Calculated properties

* Be2SnGeAs4 in I-4: r2SCAN + SOC (remark: The undoped crystal's own electrons and holes change the coefficient by 10 μV/K or more up to 10¹⁸ per cm³ at 900 K, and the second set's often at heavier doping and lower temperature too. Those values hang on the gap, and on giving electrons and holes the same relaxation time. r2SCAN usually makes a gap too narrow. HSE06 gives these bands a gap of 1.19 eV) intrinsic Saa(600 K) -87 uV/K, intrinsic Saa(900 K) -56 uV/K, intrinsic c-axis thermopower at 600 K 307 uV/K, intrinsic c-axis thermopower at 900 K 230 uV/K
* AgGe2As3 in Cc: HSE06 + SOC intrinsic Seebeck coefficient along the direction of highest electrical conductivity at room temperature 66 uV/K, intrinsic Seebeck coefficient along the direction of highest electrical conductivity at 600 K 59 uV/K, intrinsic Seebeck coefficient along the direction of highest electrical conductivity at 900 K 28 uV/K, zero-doping Seebeck coefficient at room temperature in the second most conductive principal direction -18 uV/K, zero-doping Seebeck coefficient at 600 K in the second most conductive principal direction -46 uV/K, zero-doping Seebeck coefficient at 900 K in the second most conductive principal direction -60 uV/K
* CaGa2 in #194: r2SCAN + SOC (remark: The undoped crystal's own electrons and holes change the coefficient by 10 μV/K or more up to 10²⁰ per cm³ at 300 K, up to 10²⁰ at 600 K and up to 10²¹ at 900 K, and the second set's often at heavier doping and lower temperature too. Those values, of which some even have their sign reversed, hang on the overlap, and on giving electrons and holes the same relaxation time. r2SCAN can close a real gap. HSE06 gives these bands no gap) undoped Seebeck coefficient at room temperature -12 uV/K, undoped Seebeck coefficient at 600 K -26 uV/K, undoped Seebeck coefficient at 900 K -36 uV/K
* TaNiTe5 in #63: HSE06 + SOC undoped Seebeck coefficient at room temperature -1 uV/K, undoped Seebeck coefficient at 600 K -2 uV/K, undoped Seebeck coefficient at 900 K -4 uV/K
* LaCoC2 in #9: HSE06 + SOC intrinsic Seebeck coefficient along the direction of highest electrical conductivity at room temperature -167 uV/K, intrinsic Seebeck coefficient along the direction of highest electrical conductivity at 600 K -85 uV/K, intrinsic Seebeck coefficient along the direction of highest electrical conductivity at 900 K -58 uV/K, zero-doping Seebeck coefficient at room temperature in the second most conductive principal direction 269 uV/K, zero-doping Seebeck coefficient at 600 K in the second most conductive principal direction 108 uV/K, zero-doping Seebeck coefficient at 900 K in the second most conductive principal direction 52 uV/K
* Au2AsP2 in #12: r2SCAN + SOC (remark: The undoped crystal's own electrons and holes change the coefficient by 10 μV/K or more up to 10²⁰ per cm³ at 300 K, up to 10²⁰ at 600 K and up to 10²⁰ at 900 K, and the second set's often at heavier doping and lower temperature too. Those values, of which some even have their sign reversed, hang on the overlap, and on giving electrons and holes the same relaxation time. r2SCAN can close a real gap. HSE06 gives these bands no gap) undoped Seebeck coefficient at room temperature -3 uV/K, undoped Seebeck coefficient at 600 K 0 uV/K, undoped Seebeck coefficient at 900 K -3 uV/K
* silver dichromate (Ag2Cr2O7) in #2: r2SCAN + SOC (remark: The undoped crystal's own electrons and holes change the coefficient by 10 μV/K or more up to 10¹⁸ per cm³ at 900 K, and the second set's often at heavier doping and lower temperature too. Those values hang on the gap, and on giving electrons and holes the same relaxation time. r2SCAN usually makes a gap too narrow. HSE06 gives these bands a gap of 2.42 eV) intrinsic Seebeck coefficient along the direction of highest electrical conductivity at 900 K 233 uV/K, zero-doping Seebeck coefficient at 900 K in the second most conductive principal direction 80 uV/K, zero-doping Seebeck coefficient at 900 K in the third most conductive principal direction -381 uV/K
* Cd2SeS in I-42d: HSE06 + SOC intrinsic Saa(900 K) -701 uV/K, intrinsic c-axis thermopower at 900 K -690 uV/K
* LiLaGe2 in Pnma: HSE06 + SOC intrinsic c-axis thermopower at room temperature 7 uV/K, intrinsic c-axis thermopower at 600 K 13 uV/K, intrinsic c-axis thermopower at 900 K 11 uV/K
* RhSbS in #198: HSE06 + SOC undoped Seebeck coefficient at 900 K 469 uV/K
* Ag2ZnSnTe2S2 in Fmm2: HSE06 + SOC undoped Seebeck coefficient at room temperature -221 uV/K, undoped Seebeck coefficient at 600 K -84 uV/K, undoped Seebeck coefficient at 900 K -47 uV/K
* HgZnSe2 in #115: r2SCAN + SOC (remark: The undoped crystal's own electrons and holes change the coefficient by 10 μV/K or more up to 10¹⁸ per cm³ at 600 K and up to 10¹⁹ at 900 K, and the second set's often at heavier doping and lower temperature too. Those values, of which some even have their sign reversed, hang on the gap, and on giving electrons and holes the same relaxation time. r2SCAN usually makes a gap too narrow. HSE06 gives these bands a gap of 0.79 eV) intrinsic Saa(300 K) -437 uV/K, intrinsic Saa(600 K) -229 uV/K, intrinsic Saa(900 K) -156 uV/K, intrinsic c-axis thermopower at room temperature -457 uV/K, intrinsic c-axis thermopower at 600 K -226 uV/K, intrinsic c-axis thermopower at 900 K -154 uV/K
* La3Ge3Cl2 in C2/m: HSE06 + SOC zero-doping Seebeck coefficient at room temperature in the third most conductive principal direction -3 uV/K, zero-doping Seebeck coefficient at 600 K in the third most conductive principal direction -4 uV/K, zero-doping Seebeck coefficient at 900 K in the third most conductive principal direction -5 uV/K
* SnNb3S6 in #182: HSE06 + SOC undoped Seebeck coefficient at room temperature 12 uV/K, undoped Seebeck coefficient at 600 K 23 uV/K, undoped Seebeck coefficient at 900 K 33 uV/K
* tantalum diarsenide (TaAs2) in #12: HSE06 + SOC undoped Seebeck coefficient at room temperature -14 uV/K, undoped Seebeck coefficient at 600 K -27 uV/K, undoped Seebeck coefficient at 900 K -34 uV/K
* Zr2SeS3 in C2/m: HSE06 + SOC intrinsic Seebeck coefficient along the direction of highest electrical conductivity at 900 K -84 uV/K, zero-doping Seebeck coefficient at 600 K in the second most conductive principal direction -430 uV/K, zero-doping Seebeck coefficient at 900 K in the second most conductive principal direction -374 uV/K, zero-doping Seebeck coefficient at 600 K in the third most conductive principal direction -275 uV/K, zero-doping Seebeck coefficient at 900 K in the third most conductive principal direction -156 uV/K
* Cs2Te3 in Cmc21: r2SCAN + SOC (remark: The undoped crystal's own electrons and holes change the coefficient by 10 μV/K or more up to 10¹⁸ per cm³ at 600 K and up to 10¹⁹ at 900 K, and the second set's often at heavier doping and lower temperature too. Those values, of which some even have their sign reversed, hang on the gap, and on giving electrons and holes the same relaxation time. r2SCAN usually makes a gap too narrow. HSE06 gives these bands a gap of 1.08 eV) intrinsic Saa(600 K) -509 uV/K, intrinsic Saa(900 K) -370 uV/K, intrinsic c-axis thermopower at 600 K -412 uV/K, intrinsic c-axis thermopower at 900 K -333 uV/K
* CuP10 in #2: r2SCAN + SOC (remark: The undoped crystal's own electrons and holes change the coefficient by 10 μV/K or more up to 10¹⁸ per cm³ at 900 K, and the second set's often at heavier doping and lower temperature too. Those values hang on the gap, and on giving electrons and holes the same relaxation time. r2SCAN usually makes a gap too narrow. HSE06 gives these bands a gap of 1.67 eV) intrinsic Seebeck coefficient along the direction of highest electrical conductivity at 600 K -206 uV/K, intrinsic Seebeck coefficient along the direction of highest electrical conductivity at 900 K -123 uV/K, zero-doping Seebeck coefficient at 600 K in the second most conductive principal direction -359 uV/K, zero-doping Seebeck coefficient at 900 K in the second most conductive principal direction -153 uV/K, zero-doping Seebeck coefficient at 600 K in the third most conductive principal direction -950 uV/K, zero-doping Seebeck coefficient at 900 K in the third most conductive principal direction -670 uV/K
* PtGe2Te2Se2 in #12: HSE06 + SOC zero-doping Seebeck coefficient at room temperature in the third most conductive principal direction -18 uV/K, zero-doping Seebeck coefficient at 600 K in the third most conductive principal direction 30 uV/K, zero-doping Seebeck coefficient at 900 K in the third most conductive principal direction 28 uV/K
* In4P6N12S in Cm: r2SCAN + SOC (remark: The undoped crystal's own electrons and holes change the coefficient by 10 μV/K or more up to 10¹⁹ per cm³ at 900 K, and the second set's often at heavier doping and lower temperature too. Those values hang on the gap, and on giving electrons and holes the same relaxation time. r2SCAN usually makes a gap too narrow. HSE06 gives these bands a gap of 1.52 eV) intrinsic Seebeck coefficient along the direction of highest electrical conductivity at 600 K -31 uV/K, intrinsic Seebeck coefficient along the direction of highest electrical conductivity at 900 K -8 uV/K, zero-doping Seebeck coefficient at 600 K in the second most conductive principal direction 109 uV/K, zero-doping Seebeck coefficient at 900 K in the second most conductive principal direction 74 uV/K, zero-doping Seebeck coefficient at 600 K in the third most conductive principal direction -516 uV/K, zero-doping Seebeck coefficient at 900 K in the third most conductive principal direction -396 uV/K
* Li4SrP2 in #166: HSE06 + SOC undoped Seebeck coefficient at 900 K -215 uV/K
* Ca2SnTe3 in #71: HSE06 + SOC intrinsic Saa(900 K) -219 uV/K, Sb (undoped, 900 K) -326 uV/K, intrinsic c-axis thermopower at 900 K 353 uV/K
* AuAlTe2 in #49: r2SCAN + SOC undoped Seebeck coefficient at 600 K -201 uV/K, undoped Seebeck coefficient at 900 K -131 uV/K
* AuInSnSe3 in #63: HSE06 + SOC intrinsic Saa(300 K) -550 uV/K, intrinsic Saa(600 K) -258 uV/K, intrinsic Saa(900 K) -147 uV/K, Sb (undoped, 300 K) 612 uV/K, Sb (undoped, 600 K) 238 uV/K, Sb (undoped, 900 K) 151 uV/K
* LaInS3 in #62: HSE06 + SOC undoped Seebeck coefficient at 900 K -376 uV/K
* K2NiF4-type Ba2ZrS4: HSE06 + SOC undoped Seebeck coefficient at 900 K -547 uV/K
* CuNbN2 in R-3m: HSE06 + SOC undoped Seebeck coefficient at 600 K 63 uV/K, undoped Seebeck coefficient at 900 K -7 uV/K
* Ba4O3 in P-43m: r2SCAN + SOC (remark: The undoped crystal's own electrons and holes change the coefficient by 10 μV/K or more up to 10¹⁸ per cm³ at 300 K, up to 10¹⁹ at 600 K and up to 10²⁰ at 900 K, and the second set's often at heavier doping and lower temperature too. Those values, of which some even have their sign reversed, hang on the gap, and on giving electrons and holes the same relaxation time. r2SCAN usually makes a gap too narrow. HSE06 gives these bands a gap of 0.46 eV) undoped Seebeck coefficient at room temperature -152 uV/K, undoped Seebeck coefficient at 600 K -67 uV/K, undoped Seebeck coefficient at 900 K -26 uV/K
* RhV3O9 in C2/c: r2SCAN + SOC (remark: The undoped crystal's own electrons and holes change the coefficient by 10 μV/K or more up to 10¹⁹ per cm³ at 900 K, and the second set's often at heavier doping and lower temperature too. Those values, of which some even have their sign reversed, hang on the gap, and on giving electrons and holes the same relaxation time. r2SCAN usually makes a gap too narrow. HSE06 gives these bands a gap of 2.19 eV) intrinsic Seebeck coefficient along the direction of highest electrical conductivity at 600 K -533 uV/K, intrinsic Seebeck coefficient along the direction of highest electrical conductivity at 900 K -417 uV/K, zero-doping Seebeck coefficient at 600 K in the second most conductive principal direction -211 uV/K, zero-doping Seebeck coefficient at 900 K in the second most conductive principal direction -160 uV/K, zero-doping Seebeck coefficient at 600 K in the third most conductive principal direction -654 uV/K, zero-doping Seebeck coefficient at 900 K in the third most conductive principal direction -489 uV/K
* NaZn4As3 in #166: r2SCAN + SOC (remark: The undoped crystal's own electrons and holes change the coefficient by 10 μV/K or more up to 10¹⁹ per cm³ at 600 K and up to 10²⁰ at 900 K, and the second set's often at heavier doping and lower temperature too. Those values, of which some even have their sign reversed, hang on the gap, and on giving electrons and holes the same relaxation time. r2SCAN usually makes a gap too narrow. HSE06 gives these bands a gap of 0.66 eV) undoped Seebeck coefficient at room temperature -176 uV/K, undoped Seebeck coefficient at 600 K -199 uV/K, undoped Seebeck coefficient at 900 K -179 uV/K
* Ta3Ru5B2 in P4/mbm: HSE06 + SOC undoped Seebeck coefficient at room temperature -6 uV/K, undoped Seebeck coefficient at 600 K -9 uV/K, undoped Seebeck coefficient at 900 K -10 uV/K
* In3VO7 in Cmcm: r2SCAN + SOC intrinsic Saa(900 K) 83 uV/K, Sb (undoped, 900 K) -148 uV/K, intrinsic c-axis thermopower at 900 K -751 uV/K